{"compound": "Nb₂Ti₂SrO₆", "space_group": "P4/mmm", "method": "r2SCAN+U", "E_f [eV/atom]": -2.86}
{"compound": "AlBa₂TeO₆", "space_group": "R-3m", "method": "DFT (r2SCAN)", "E_f [eV/atom]": -2.50}